Calculated properties

NiAsS (space group Pca21) by PBEsol+DMFT => Sommerfeld parameter γ 5.787 mJ/(mol K²)
Zr4Cr2IrRh (space group P4/mmm, tetragonal), at the lattice parameters of Nb4Cr2IrRh by PBEsol+DMFT => Sommerfeld parameter γ 21.096 mJ/(mol K²)
TaCrB4 (space group P6/mmm), (11-20) surface, 7.6 Å film by PBEsol+DMFT => Sommerfeld parameter γ 10.872 mJ/(mol K²)
Ti6In2O (space group P-3m1) by PBEsol+DMFT => Sommerfeld parameter γ 31.320 mJ/(mol K²)
AgPd2Sn (space group P4/mmm) by PBEsol+DMFT => Sommerfeld parameter γ 3.896 mJ/(mol K²)
GdCoPbSi2 (space group Ama2, orthorhombic) by PBEsol+DMFT => Sommerfeld parameter γ 4.735 mJ/(mol K²)
ScNbC2 (11-20) (space group P6_3/mmc, hexagonal), 4.8 Å thick layer by PBEsol+DMFT => Sommerfeld parameter γ 5.288 mJ/(mol K²)
VFeP (space group Pnma, orthorhombic) by PBEsol+DMFT => Sommerfeld parameter γ 3.606 mJ/(mol K²)